Computed values

crystal; symmetry; theory; result
hexagonal AlAuCuZr; No. 186; r2SCAN; "interband ε2 (0.5 eV) 12; interband ε2 (0.75 eV) 20; interband ε2 (1 eV) 20; interband ε2 (1.25 eV) 22; interband ε2 (1.5 eV) 22; interband ε2 (2 eV) 18"
tetragonal CaSn3Zn4; No. 123; r2SCAN; "interband ε2 (3 eV) 21; interband ε2 (5 eV) 4.3"
cubic Pd3S4Sc; No. 223; r2SCAN; "interband ε2 (3 eV) 12; interband ε2 (5 eV) 6.4"
RuRh; P-3m1; r2SCAN; "interband ε2 (0.5 eV) 106; interband ε2 (0.75 eV) 89; interband ε2 (1 eV) 88; interband ε2 (1.25 eV) 60; interband ε2 (1.5 eV) 53; interband ε2 (2 eV) 50"
hexagonal GeN2SbTi4; No. 187; r2SCAN; "interband ε2 (0.5 eV) 38; interband ε2 (0.75 eV) 44; interband ε2 (1 eV) 45; interband ε2 (1.25 eV) 27; interband ε2 (1.5 eV) 22; interband ε2 (2 eV) 19"
orthorhombic GaMg2; No. 62; r2SCAN; "interband ε2 (3 eV) 11; interband ε2 (5 eV) 1.9"
orthorhombic AlAuGaSc; No. 47; r2SCAN; "interband ε2 (3 eV) 13; interband ε2 (5 eV) 9.6"
tetragonal HfRu2Y; No. 123; r2SCAN; "interband ε2 (0.5 eV) 22; interband ε2 (0.75 eV) 15; interband ε2 (1 eV) 7.9; interband ε2 (1.25 eV) 13; interband ε2 (1.5 eV) 20; interband ε2 (2 eV) 17"